Computed values

Compound  Functional  Interface energy per unit area [J m-2]
SrSi/Ge(111)  DFT (r2SCAN)  -0.06
AuAl2/Cd2SeTe(110)  DFT (r2SCAN)  0.65
Ag3Sb on InGaP2(001)  DFT (r2SCAN)  0.51
Zr on AlGaN2(10-10)  DFT (r2SCAN)  -1.92
Al on CdSe(10-10)  DFT (r2SCAN)  0.486
Ti3Sb/diamond(111)  DFT (r2SCAN)  2.61
PtZn/CdS(0001)  DFT (r2SCAN)  0.89
Y3Si5 on Si(111), with segregated Sn  DFT (r2SCAN)  0.30
TaPt2/diamond(001)  DFT (r2SCAN)  4.30
YPt3/GaN(10-10)  DFT (r2SCAN)  0.86
ZrGe/Si(110)  DFT (r2SCAN)  -0.19
ScIr/O-terminated diamond(111)  DFT (r2SCAN)  -6.57
Er3Si5/H-terminated diamond(110)  DFT (r2SCAN)  0.10
Ta/Ge(111)  DFT (r2SCAN)  0.34
Ti2N on β-Ga2O3(100)  DFT (r2SCAN)  -1.78
LaCu2/Ga2AsSb(110)  DFT (r2SCAN)  -1.23
Zr2Si/Si(001), with interfacial Sn  DFT (r2SCAN)  0.67
Be5Au/Ge(001)  DFT (r2SCAN)  1.07
IrSn2/Ge(111)  DFT (r2SCAN)  0.69
Ho/AlN(000-1)  DFT (r2SCAN)  0.90
Nb3Pt/Ge(111)  DFT (r2SCAN)  0.35
Ho/InAlP2(001)  DFT (r2SCAN)  -2.97
TaCr2 on SiGe(001)  DFT (r2SCAN)  0.85
LaGe/SiGe(110)  DFT (r2SCAN)  0.56